[r²SCAN] monoclinic Ga2 O4 Sr1 [P21/c], (010) face, terminated by O over 2 O, from the bulk band edges: surface ionization potential (IP) = 7.20 eV
[r²SCAN] Ba4SbBr5 [Immm]: static dielectric constant κ = 8.9
[GGA-PBEsol] monoclinic Ga1 P1 Rb1 [C2/m]: V/N = 24.8 Å³/atom
[r²SCAN+rVV10] tetragonal Ca1 Rb1 Sb1 [P4/nmm]: absolute value of eQV_zz/h at the calcium nucleus = 1.51 MHz, highest-frequency Ca NQR line = 0.323 MHz, main component Vzz of the EFG tensor at Sb = 4.03 ×10²¹ V/m², asymmetry parameter of the electric field gradient at Sb = 0.00, absolute value of eQV_zz/h at the antimony nucleus = 52.9 MHz, highest-frequency Sb NQR line = 15.9 MHz
[r²SCAN] tetragonal Cu1 Fe1 S2 [I-42d], (110) face, terminated by Cu1 Fe1 S2 over Cu1 Fe1 S2: tensile surface stress τ averaged over in-plane directions = 0.0 N/m
[r²SCAN+rVV10] triclinic C3H7O8Yb [P-1]: n-type DOS effective mass = 20 m_e, 300 K effective density of conduction-band states NC = 2.2e+21 cm⁻³, CB1–CB2 separation within the CBM spin channel = 0.00 eV, separation between Ec↑ and Ec↓ = 4.12 eV, hole mass = 47 m_e, hole DOS effective mass = 17 m_e
[r²SCAN] YTi2Co3 [P4/mmm]: Im ε_inter at ħω = 0.5 eV = 35, Im ε_inter at ħω = 0.75 eV = 29, Im ε_inter at ħω = 1 eV = 19, Im ε_inter at ħω = 1.25 eV = 15, Im ε_inter at ħω = 1.5 eV = 20, Im ε_inter at ħω = 2 eV = 21
[r²SCAN] orthorhombic Co1 Na1 Np2 O8 [Cmmm]: conduction-band effective mass = 7.60 m_e
[r²SCAN+rVV10 shifted to the HSE06 gap] CsLi2OsBr8 [P-1]: calculated offset of the absorption onset above the band gap = 0.01 eV, optical absorption edge at 10 μm⁻¹ (direct transitions only) = 1.48 eV, direct-transition absorption coefficient α(589 nm) = 16 per μm, photovoltaic efficiency limit of a 0.5 μm film from direct optical transitions = 33.0 %
[r²SCAN] δ′-SrSiO3: rms displacement of O along the a axis at 298 K = 0.095 Å, r.m.s. amplitude of vibration of oxygen parallel to the b axis at 298 K = 0.101 Å, O c-axis RMS displacement at 298 K = 0.092 Å
[r²SCAN+rVV10] orthorhombic In1 Se4 Ta2 [Imm2]: incompressibility = 49 GPa
[r²SCAN] tetragonal Cu1 F6 Li1 Mg1 [P42nm]: E_hull = 0.0 meV/atom, cohesive energy = 4.13 eV/atom, calculated density = 3.71 g/cc
[r²SCAN] orthorhombic Ba1 Ca1 O7 V2 [Pnma], at 300 K: frequency ω at which the normalized cumulative κL of 100 nm grains reaches 50% = 76 1/cm, frequency ω at which the normalized cumulative κL of 100 nm grains reaches 90% = 723 1/cm
[r²SCAN] TlFeNpO6 [P-31c]: E_hull = 54 meV/atom, cohesive energy = 5.08 eV/atom, calculated density = 8.40 g/cc, ΔHf (incl. SOC) = -1.973 eV/atom
[r²SCAN] monoclinic Ba2 O8 Zr3 [C2/m]: B/G ratio = 2.67, longitudinal sound velocity vL = 5.60 km s⁻¹, shear wave velocity = 2.80 km s⁻¹, Debye-averaged speed of sound = 3.14 km s⁻¹, T_Debye = 366 K, minimum lattice thermal conductivity κ_min = 0.96 W/(m·K)
[r²SCAN+rVV10] Ba3SiS5 [I4/mcm]: E_hull = 21 meV/atom, cohesive energy = 5.02 eV/atom, calculated density = 4.17 g/cc; vs lab value: Ba3SiS5 (Pnma): density = 4.04 g/cm³ (X-ray diffraction)
[r²SCAN+rVV10] tetragonal I1 K2 O1 Rb1 [P4/mmm]: main component Vzz of the EFG tensor at Rb = -17.4 ×10²¹ V/m², asymmetry parameter of the electric field gradient at Rb = 0.00, absolute value of eQV_zz/h at the rubidium nucleus = 56.3 MHz, highest-frequency Rb NQR line = 28.2 MHz, main component Vzz of the EFG tensor at K = -8.99 ×10²¹ V/m², asymmetry parameter of the electric field gradient at K = 0.02
[r²SCAN] monoclinic Mg1 O6 Pd1 Y2 [P21/c]: E_hull = 10 meV/atom, cohesive energy = 5.84 eV/atom, calculated density = 5.90 g/cc
[r²SCAN] tetragonal Cd1 Ge2 P4 Zn1 [I-4]: non-SOC r2SCAN band gap = 1.36 eV
[r²SCAN] monoclinic Cs2 Mo7 O22 [C2/c]: main component Vzz of the EFG tensor at Cs = 3.12 ×10²¹ V/m², asymmetry parameter of the electric field gradient at Cs = 0.29, absolute value of eQV_zz/h at the cesium nucleus = 0.259 MHz, highest-frequency Cs NQR line = 0.055 MHz
[r²SCAN] orthorhombic Ca1 O6 Sn1 Ti2 [Pmc21]: incompressibility = 121 GPa
[r²SCAN+rVV10] t-HfO2(100) with a Nb3Pt(110) overlayer, lattice match 3 (remark: this method failed a lab check: work of separation): W_sep = 2.66 J/m^2
[r²SCAN+rVV10] non-crystalline 56.1Ta2O5–37.4SiO2–6.5Al2O3 (mol%) (remark: a learned potential made the glass): mass density (ρ) = 5.995 g/cc, Young's modulus of elasticity = 81.393 GPa, average cation coordination number = 5.005, average nearest-neighbor bond length = 1.868 Å, formation energy per atom (E_form) = -3.008 eV/atom
[r²SCAN with HSE06 band edges] triclinic Hf7 O16 Ti1 [P1], Al substituting for Ti: no. of unpaired electrons for defect charge +2 = 1, no. of unpaired electrons for defect charge +1 = 0.00, no. of unpaired electrons for defect charge 0 = 1, no. of unpaired electrons for defect charge -1 = 0.00